compound; symmetry; method; result
rhombohedral ZrCaSe₂; R3̄m; r2SCAN; "unit cell volume (hexagonal axes) 271.0 Å³; number of atoms in the cell 12"
triclinic C₆H₉CdCl₂N₃S; P1̄; r2SCAN+rVV10; "unit cell volume 518.8 Å³; number of atoms in the cell 44; volume per atom 11.79 Å³"
rhombohedral In₃Te₄; R3̄m; r2SCAN+D3(BJ); "unit cell volume (hexagonal axes) 651.3 Å³; number of formula units Z 3"
orthorhombic CuCoO₄; Cmmm; HSE06; "unit cell volume (Z = 2) 110.0 Å³; volume per atom 9.169 Å³"
tetragonal Ir₄CoY₂P₃; P4̄m2; r2SCAN; "volume of the unit cell 159.4 Å³; number of formula units Z 1; volume per atom 15.94 Å³"
orthorhombic Cd₄Be₂SeTe₅; Pmm2; PET-MAD-S 1.6 (machine-learned potential); volume of the conventional unit cell (12 atoms) 354.7 Å³
monoclinic HfAg₂Se₃; C2/m; PBEsol; unit-cell volume (Z = 4) 542.7 Å³
trigonal Al₅ScN₆; P3m1; TM; "unit-cell volume 132.4 Å³; number of formula units Z 1"